PET-OMAD-S (machine-learned potential) gives YSc2N3 in P21/m a min. optical phonon freq. at Γ (imag. as negative) of 145.2 cm⁻¹, a direction-averaged CLTE at 300 K of 8.682 ×10⁻⁶ K⁻¹, a mean Gruneisen parameter ⟨γ⟩ (300 K) of 1.810, a Cp (300 K) of 119.40 J/(mol K) and a S(298.15 K) of 105.90 J/(mol K). r²SCAN gives ordered CoGa0.5Al0.5 in Fm-3m a min. optical phonon freq. at Γ (imag. as negative) of 242.6 cm⁻¹, a direction-averaged CLTE at 300 K of 9.634 ×10⁻⁶ K⁻¹, a mean Gruneisen parameter ⟨γ⟩ (300 K) of 1.775, a Cp (300 K) of 45.58 J/(mol K) and a S(298.15 K) of 48.48 J/(mol K). GGA-PBEsol gives Mg2BaP2 in I4/mmm a min. optical phonon freq. at Γ (imag. as negative) of 61.20 cm⁻¹, a direction-averaged CLTE at 300 K of 16.94 ×10⁻⁶ K⁻¹, an α⊥c(300 K) of 14.73 ×10⁻⁶ K⁻¹, an αc at 300 K of 21.35 ×10⁻⁶ K⁻¹, a mean Gruneisen parameter ⟨γ⟩ (300 K) of 1.512 and a Cp (300 K) of 115.80 J/(mol K). GGA-PBEsol predicts that PtHfBa2O6 in Fm-3m has a min. optical phonon freq. at Γ (imag. as negative) of 116.8 cm⁻¹, a direction-averaged optical dielectric constant of 5.860, a direction-averaged CLTE at 300 K of 6.883 ×10⁻⁶ K⁻¹, a mean Gruneisen parameter ⟨γ⟩ (300 K) of 1.504, a Cp (300 K) of 204.1 J/(mol K) and a S(298.15 K) of 236.3 J/(mol K). r²SCAN gives Hf2N2O in I4/mmm a min. optical phonon freq. at Γ (imag. as negative) of 172.3 cm⁻¹, a direction-averaged CLTE at 300 K of 0.739 ×10⁻⁶ K⁻¹, a mean Gruneisen parameter ⟨γ⟩ (300 K) of 0.212, a Cp (300 K) of 93.05 J/(mol K) and a S(298.15 K) of 103.25 J/(mol K). r²SCAN predicts that Mo3Cr in Pm-3n has a min. optical phonon freq. at Γ (imag. as negative) of 131.4 cm⁻¹, a direction-averaged CLTE at 300 K of 5.176 ×10⁻⁶ K⁻¹, a mean Gruneisen parameter ⟨γ⟩ (300 K) of 1.603, a Cp (300 K) of 94.52 J/(mol K) and a S(298.15 K) of 112.40 J/(mol K). r²SCAN gives Pt3Ag in Pmmm a min. optical phonon freq. at Γ (imag. as negative) of 74.88 cm⁻¹, a direction-averaged CLTE at 300 K of 10.65 ×10⁻⁶ K⁻¹, a mean Gruneisen parameter ⟨γ⟩ (300 K) of 2.626, a Cp (300 K) of 102.48 J/(mol K) and a S(298.15 K) of 166.08 J/(mol K). r²SCAN predicts that ordered Hf0.5Zr0.5O2 in P21/m has a min. optical phonon freq. at Γ (imag. as negative) of 86.66 cm⁻¹, a direction-averaged CLTE at 300 K of 6.590 ×10⁻⁶ K⁻¹, a mean Gruneisen parameter ⟨γ⟩ (300 K) of 1.270, a Cp (300 K) of 56.13 J/(mol K) and a S(298.15 K) of 53.31 J/(mol K).